| Crystal | Symmetry | Functional | Remark | Result |
|---|---|---|---|---|
| Ba$_2$SrTi$_3$O$_9$ | P3m1 | rigid-ion Morse (force field) | doubtful | unit cell volume 188.7 Å³; number of formula units Z 1 |
| ZrRh$_4$Au$_4$ | I4/mmm | DFT (r2SCAN) | - | conventional cell volume (18 atoms) 288.0 Å³ |
| cristobalite-type BPO4 | I-4 | BLYP | - | unit cell volume 131.7 Å³; number of formula units Z 2 |
| Cr$_2$MoFe$_6$Si$_3$ | Immm | DFT (r2SCAN) | - | cell volume V (24 atoms) 267.8 Å³ |
| GaAl$_5$P$_6$ | C2/m | DFT-PBE | - | cell volume V (24 atoms) 394.6 Å³ |
| Ru$_3$PtGeSi$_3$ | P4mm | DFT (r2SCAN) | - | conventional cell volume 105.2 Å³; number of formula units Z 1 |
| MoPd6Al | P4/mmm | hybrid DFT (HSE06) | - | unit cell volume 117.8 Å³; number of atoms in the cell 8; volume per atom 14.73 Å³ |
| TaN (tantalum mononitride) | P6$_3$/mmc | HISS | - | unit cell volume 41.61 Å³; number of atoms in the cell 4; volume per atom 10.40 Å³ |
| W2RuPt | P4/mmm | SCAN | - | unit cell volume 58.50 Å³; number of formula units Z 1 |
| AgTlSe | Pnma | SevenNet-l3i5 (machine-learned potential) | - | unit-cell volume (Z = 4) 306.9 Å³ |
| GdCoSi | P4/nmm | DFT-PBEsol | - | conventional cell volume 102.4 Å³; number of atoms in the cell 6 |
| AgNi$_2$SbTe$_4$ | I$\bar{4}$2m | hybrid DFT (HSE06) | doubtful: it relaxed to a cell whose proportions differ from the given one's by over 8% | cell volume 442.5 Å³; number of formula units Z 2 |
| Na2HgBr2I2 | P1 | DFT (r2SCAN) | - | unit-cell volume 279.2 Å³; number of atoms in the cell 7 |
| Cu$_{10}$InSn | C2/m | BEEF-vdW | - | unit-cell volume 336.7 Å³; number of formula units Z 2; volume per atom 14.03 Å³ |
| PbSiGe$_2$ | Cm | PET-OMat-S (machine-learned potential) | - | unit cell volume 654.9 Å³; number of formula units Z 6 |
| SnO$_2$ (stannic oxide) | P3$_2$21 | DFT-PBEsol | - | cell volume 148.0 Å³; number of formula units Z 3 |
| Al | I41/amd | PET-OMat-S (machine-learned potential) | - | cell volume V 77.24 Å³; number of atoms in the cell 4 |
| LiCd$_2$Zn$_2$AlS$_6$ | P2$_1$ | r2SCAN+rVV10 | - | unit cell volume 508.6 Å³; number of atoms in the cell 24 |
| In$_2$NiCu | P4/mmm | DFT (r2SCAN) | - | cell volume (4 atoms) 63.26 Å³ |
| AlGeSb | P$\bar{3}$m1 | vdW-DF2 | - | volume of the unit cell (Z = 2) 185.7 Å³; volume per atom 30.95 Å³ |
| RbCr$_5$Te$_2$Se$_6$ | C2/m | DFT (r2SCAN) | - | unit cell volume (28 atoms) 666.4 Å³ |
| S (sulphur) | Pm$\bar{3}$m | LAK | - | unit-cell volume 17.63 Å³; number of atoms in the cell 1; volume per atom 17.63 Å³ |
| Ga$_5$P$_3$As$_2$ | I$\bar{4}$m2 | PBEsol+D3(BJ) | - | conventional cell volume 418.8 Å³; number of atoms in the cell 20 |
| SrYbF$_5$ | C2/c | DFT (r2SCAN) | - | volume of the unit cell 372.1 Å³; number of formula units Z 4 |